| Crystal | Space group | Theory | Result |
|---|---|---|---|
| Ti₂Ta₃Nb₂ | C2/m, #12 | r2SCAN | mean Bader charge (Ti) 0.98 e; mean Bader charge (Ta) -0.56 e; mean Bader charge (Nb) -0.15 e |
| La₃Rh₄In₇ | C2/m, #12 | r2SCAN | width of hyperbolic range 0.00 eV; mean interband ε2 from 800 to 2500 nm 42 |
| SrIrO₄ | P2₁/c, #14 | r2SCAN | largest atomic moment 0.91 μB; magnetisation 0.00 T; lead of parallel spins over the best other order -208.3 meV per magnetic atom |
| RhIrIn2 | Pmmm | r2SCAN | permittivity at 633 nm (ε1) 0.93; permittivity at 633 nm (ε2) 14 |